Calculated properties

We ran r2SCAN+U and HSE06 on RbVOF$_{3}$ [Pbam] and found that its highest polar longitudinal frequency is 1058 cm-1.
When Hg$_{2}$GeO$_{4}$ [Fddd] is calculated with r²SCAN, the highest polar longitudinal frequency is 797 cm-1.
When Cu2HgO4 [I41/a] is calculated with r²SCAN, the highest polar longitudinal frequency is 686 cm-1.
When nitratine (NaNO$_{3}$) is calculated with r²SCAN, the highest polar longitudinal frequency is 1487 cm-1.
We ran r2SCAN and HSE06 on Cu2MnGeS4 [I-42m] and found that its highest polar longitudinal frequency is 387 cm-1.
When CsFeS$_{2}$ [Immm] is calculated with r2SCAN+rVV10 and HSE06, the highest polar longitudinal frequency is 401 cm-1.
We ran r2SCAN and r2SCAN+rVV10 on Ga$_{2}$TeS$_{2}$ [I4$_{1}$md] and found that its highest polar longitudinal frequency is 374 cm-1.
We ran r²SCAN on Ca$_{2}$Zr$_{3}$O$_{8}$ [C2/m] and found that its highest polar longitudinal frequency is 687 cm-1.
We ran r²SCAN on BaSbAsO$_{6}$ [P312] and found that its highest polar longitudinal frequency is 721 cm-1.
When AsS$_{2}$ [C2] is calculated with r2SCAN and r2SCAN+rVV10, the highest polar longitudinal frequency is 493 cm-1.
When Ba$_{2}$La$_{2}$NiTe$_{2}$O$_{12}$ [R$\bar{3}$] is calculated with r2SCAN+U and HSE06, the highest polar longitudinal frequency is 729 cm-1.
When SnGeO$_{4}$ [I4$_{1}$md] is calculated with r²SCAN, the highest polar longitudinal frequency is 785 cm-1.
We ran r²SCAN on RhAsTe [P2$_{1}$3] and found that its highest polar longitudinal frequency is 264 cm-1.
We ran r²SCAN on weberite-type Dy$_{3}$TaO$_{7}$ [C222$_{1}$] and found that its highest polar longitudinal frequency is 893 cm-1.
We ran r²SCAN on NaPTeO$_{5}$ [P$\bar{1}$] and found that its highest polar longitudinal frequency is 1207 cm-1.
When WO$_{3}$ [Cmcm] is calculated with r²SCAN, the highest polar longitudinal frequency is 1013 cm-1.